rhombohedral AlF<sub>6</sub>Ga (#148); DFT-PBE; unit cell volume (hexagonal axes, 24 atoms): 290.9 Å³; volume per atom: 12.12 Å³
orthorhombic B<sub>2</sub>Ce<sub>3</sub>N<sub>4</sub> (#71); DFT-r2SCAN; unit cell volume: 233.5 Å³; number of formula units Z: 2
BaAg3Al5 (Cmcm); DFT-PBEsol; volume of the conventional unit cell: 738.4 Å³; number of atoms in the cell: 36
monoclinic BaCa<sub>4</sub>Se<sub>4</sub>Te (#12); DFT-PBEsol; unit cell volume: 566.7 Å³; number of formula units Z: 2; volume per atom: 28.33 Å³
trigonal SeSn<sub>3</sub>Te<sub>2</sub> (#164); DFT-r2SCAN; cell volume: 182.4 Å³; number of formula units Z: 1; volume per atom: 30.40 Å³
tetragonal F<sub>12</sub>K<sub>5</sub>Ni<sub>2</sub> (#83); r2SCAN+U; unit cell volume: 292.8 Å³; number of atoms in the cell: 19; volume per atom: 15.41 Å³
Ru2Ag3AuO10 (Pmm2); r2SCAN+D3(BJ); cell volume V: 233.9 Å³; number of formula units Z: 1
Al2SbBi (P4mm); DFT (LDA); unit cell volume (4 atoms): 105.5 Å³